DFT results

When C22H12Br4FeO2S16 (P1) is calculated with r2SCAN+rVV10, the site moments (Fe) is 3.75 μB.

We ran PBEsol on Mg4Pd7Bi (P4/nmm) and found that its shear modulus is 31 GPa and its Young's modulus is 81 GPa.

We ran r²SCAN on Ga5P3Te2S (Pmm2) and found that its mean on site force constant (Ga) is 155 N/m, its mean on site force constant (P) is 187 N/m, its mean on site force constant (Te) is 133 N/m and its mean on site force constant (S) is 123 N/m.

When CaRh6Sn6 (Immm) is calculated with r²SCAN, the absorption of a small sphere in water (400 to 700 nm) is 16 μm²/μm³ and the absorption of a small sphere in water (700 to 1350 nm) is 3.3 μm²/μm³.

We ran HSE06+SOC on hole carriers in BaLaGaO4 (P2_12_12_1) and found that its highest power factor over relaxation time (300 K) is 10 ×10¹⁰ W/(m K² s), its highest power factor over relaxation time (600 K) is 17 ×10¹⁰ W/(m K² s) and its highest power factor over relaxation time (900 K) is 19 ×10¹⁰ W/(m K² s).

When YCuAuGa2 (P4/nmm) is calculated with r²SCAN, the permittivity at 633 nm (ε1) is -10 and the permittivity at 633 nm (ε2) is 14.

We ran r²SCAN on La5NiZn2 (Pbam) and found that its plasma frequency is 1.95 eV, its rms Fermi velocity is 2.35 ×10⁵ m/s, its resistivity times mean free path is 31.7 ×10⁻¹⁶ Ω m², its lowest plasma frequency is 1.48 eV, its highest plasma frequency is 2.64 eV and its resistivity times mean free path along best axis is 18.0 ×10⁻¹⁶ Ω m².

We ran r²SCAN on PdPtAgBi (F-43m) and found that its wavelength (dip in reflectance) is 710 nm and its reflectance (dip in reflectance) is 37 %.

We ran r²SCAN on Sr6YSc(BO3)6 (R-3) and found that its energy above hull is 0.0 meV/atom, its cohesive energy is 6.54 eV/atom and its density is 4.19 g/cm³.

We ran PBEsol+DMFT on ScFeC2 (Amm2) (ε_biax = +0.8% in the (001) plane) and found that its largest lasting moment of a d shell in the paramagnet is 0.516 μB, its largest instantaneous moment of a d shell is 1.790 μB and its mass enhancement of the quasiparticles is 1.523.

We ran r²SCAN on ScPd4In3 (I4/mmm) and found that its shear modulus is 41.4 GPa, its Young's modulus is 112 GPa, its Poisson ratio is 0.36, its density is 9.71 g/cm³, its hydrostatic bulk modulus is 133 GPa and its universal anisotropy index is 1.9.

When LaSi5 (Immm) is calculated with r²SCAN, the bulk modulus is 83 GPa.